Computed values

When MoCl3 (monoclinic) is measured, the density is 3.74 g/cm³ (298 K). When MoCl3 (space group R-3c) is calculated with r2SCAN+U+rVV10, the calculated density is 3.73 g cm⁻³ and the decomposition energy (negative if stable) is 66 meV/atom.

When In2SnTeBr2 (space group Cmmm) is calculated with r2SCAN+rVV10, the calculated density is 5.58 g cm⁻³, the decomposition energy (negative if stable) is 52 meV/atom and the energy of cohesion is 2.93 eV atom⁻¹.

When In3P2SI (space group #31) is calculated with r2SCAN+rVV10, the calculated density is 4.64 g cm⁻³, the decomposition energy (negative if stable) is 33 meV/atom and the energy of cohesion is 3.26 eV atom⁻¹.

When Co7Zn (space group Fm-3m) is calculated with DFT (r2SCAN), the calculated density is 8.90 g cm⁻³, the decomposition energy (negative if stable) is 69 meV/atom, the energy of cohesion is 4.27 eV atom⁻¹ and the N(E_F) is 0.90 per eV per atom.

We ran DFT-PBEsol on Be2ZnCu3 (space group P-3m1) and found that its calculated density is 7.194 g cm⁻³, its average nearest-neighbor distance ⟨d_NN⟩ is 2.340 angstrom, its length of lattice vector a is 3.881 angstrom, its c lattice constant is 4.848 angstrom, its average nearest-neighbor distance around Be (CN = 8) is 2.373 angstrom and its average nearest-neighbor distance around Zn (CN = 8) is 2.449 angstrom.

We ran r2SCAN+D4 on WSF4 (space group I4mm) and found that its calculated density is 4.39 g cm⁻³ and its decomposition energy (negative if stable) is 89 meV/atom.

When Ca2GdSiBr3 (space group #123) is calculated with DFT (r2SCAN), the calculated density is 4.06 g cm⁻³, the energy of cohesion is 4.03 eV atom⁻¹ and the N(E_F) is 0.032 per eV per atom.

When CaEu2Pt2 (space group #164) is calculated with DFT-PBE, the calculated density is 8.06 g cm⁻³, the decomposition energy (negative if stable) is 189 meV/atom, the energy of cohesion is 4.07 eV atom⁻¹ and the N(E_F) is 1.08 per eV per atom.

We ran DFT (r2SCAN) on TaW4C5 (space group R-3m) (no spin) and found that its calculated density is 15.46 g cm⁻³, its energy of cohesion is 7.96 eV atom⁻¹ and its N(E_F) is 0.33 per eV per atom.

When Ba2CrRuO6 (space group Fm-3m) is calculated with r2SCAN+U, the calculated density is 6.90 g cm⁻³.

When tetragonal BaCoS2 (space group #129) is calculated with DFT (r2SCAN), the calculated density is 4.81 g cm⁻³ and the energy of cohesion is 4.56 eV atom⁻¹.

We ran r2SCAN+rVV10 on Rb2RuCl4F2 (space group #12) and found that its calculated density is 3.43 g cm⁻³ and its energy of cohesion is 3.63 eV atom⁻¹.

When TlCrSe2 (space group R3m) is calculated with DFT (r2SCAN), the calculated density is 7.29 g cm⁻³, the decomposition energy (negative if stable) is -4 meV/atom, the energy of cohesion is 3.38 eV atom⁻¹ and the N(E_F) is 0.06 per eV per atom.

When MnO2 (P42/mnm) is measured, the density is 5.03 g/cm³ (pyrolusite, 298 K). When beta-manganese(IV) oxide (space group #136) is calculated with r2SCAN+U+rVV10, the calculated density is 5.25 g cm⁻³ and the decomposition energy (negative if stable) is -76 meV/atom.

When PdSeS (space group #29) is calculated with DFT (r2SCAN), the calculated density is 5.55 g cm⁻³, the decomposition energy (negative if stable) is 11 meV/atom and the energy of cohesion is 3.52 eV atom⁻¹.

We ran DFT (r2SCAN) on TlTiF4 (space group #74) and found that its calculated density is 5.15 g cm⁻³, its decomposition energy (negative if stable) is 51 meV/atom and its energy of cohesion is 4.78 eV atom⁻¹.

We ran hybrid DFT (HSE06) on La2PdPtBi2 (space group P3m1) and found that its calculated density is 10.58 g cm⁻³ and its decomposition energy (negative if stable) is 69 meV/atom.

In the lab, CaTiO3 (Pnma) shows a density of 4.03 g/cm³ (orthorhombic perovskite, from X-ray cell). When orthorhombic calcium titanium trioxide (space group #62) is calculated with r2SCAN+U, the calculated density is 4.04 g cm⁻³ and the decomposition energy (negative if stable) is -31 meV/atom.

When Cs6PdAu4H18 (space group #121) is calculated with r2SCAN+rVV10, the calculated density is 5.36 g cm⁻³, the decomposition energy (negative if stable) is 2 meV/atom and the energy of cohesion is 2.56 eV atom⁻¹.

We ran r2SCAN+rVV10 on Tl2MoO4 (space group P-1) and found that its calculated density is 7.40 g cm⁻³, its decomposition energy (negative if stable) is 10 meV/atom and its energy of cohesion is 4.83 eV atom⁻¹.

In experiments on Ni3V2O8 (Cmce), the density is 4.86 g/cm³ (powder, X-ray density, X-ray and neutron diffraction). When nickel orthovanadate (Ni3V2O8) (space group #166) is calculated with r2SCAN+rVV10, the calculated density is 4.99 g cm⁻³, the decomposition energy (negative if stable) is 20 meV/atom and the energy of cohesion is 5.63 eV atom⁻¹.

When CoMn2F6 (space group C2/c) is calculated with r2SCAN+U, the calculated density is 4.40 g cm⁻³ and the decomposition energy (negative if stable) is 30 meV/atom.

We ran DFT (r2SCAN) on Tb2Mg7Ru (space group #123) and found that its calculated density is 4.28 g cm⁻³, its decomposition energy (negative if stable) is 8 meV/atom and its N(E_F) is 0.28 per eV per atom.

We ran DFT (r2SCAN) on ScRhO3 (space group #148) (non-spin-polarized) and found that its calculated density is 5.84 g cm⁻³ and its energy of cohesion is 5.91 eV atom⁻¹.